Simulation summary

[r2SCAN+SOC] CuVTe2 (P2_1/m): magnetic hardness parameter κ = 3.12, theoretical maximum energy product = 13 kJ/m³, spin-only magnetisation = 0.25 T
[r2SCAN+SOC] CoNi2Rh (I-4m2): magnetic hardness parameter κ = 0.60, theoretical maximum energy product = 257 kJ/m³, spin-only magnetisation = 1.14 T
[r2SCAN+SOC] V3Te4Se2 (C2/m): magnetic hardness parameter κ = 3.30, theoretical maximum energy product = 11 kJ/m³, spin-only magnetisation = 0.24 T